Computed values

Compound	Symmetry	System	Functional	Result
Br5 Cl1 Ge1 Rb2	No. 107	+2.4% (001) biaxial strain, out-of-plane dimension fixed	DFT-LDA	calculated band gap Eg 0.98 eV
Ag5 Bi1 Sc6	No. 71	-	r2SCAN meta-GGA	elastic shear modulus 28.3 GPa; Young's modulus 76.1 GPa; Poisson's ratio σ 0.35; ρ_calc 6.78 g cm⁻³; bulk modulus (K) 82.8 GPa; Ranganathan–Ostoja-Starzewski anisotropy index 1.5
Ag2 Au1 Ba4	No. 12	-	r2SCAN meta-GGA	Vzz(Ag) 6.97 ×10²¹ V/m²; Ag quadrupolar asymmetry parameter ηQ 0.55
Ba3 Hf1 O9 Sn2	No. 164	for T = 300 K	r2SCAN meta-GGA	median mean free path of heat-carrying phonons 39 nm; median group velocity of heat-carrying phonons 3.0 km/s; κ-weighted median phonon relaxation time 11 ps
Ag3 Br9 Os1	No. 9	-	r2SCAN+rVV10	DOS at EF 0.38 per eV per atom
α-Bi2O2(SeO3)	Aem2	S on O's site, site 8d at 0.42 0.15 0.17, in the growth that favours it most	r2SCAN+rVV10 with HSE06 band edges	formation energy in the +3 charge state with the Fermi level at the valence band maximum 0.23 eV; formation energy in the 0 charge state with the Fermi level at the valence band maximum 3.16 eV; formation energy in the -1 charge state with the Fermi level at the valence band maximum 6.41 eV; formation energy in the -2 charge state with the Fermi level at the valence band maximum 8.65 eV
Al3 Ga2 P3 Sb2	No. 44	-	PET-OMat-S (machine-learned potential)	θD from elastic constants 359.7 K
As1 Ga2 In4 P5	No. 156	-	evGW0@r2SCAN	calculated minimum vertical band gap 1.002 eV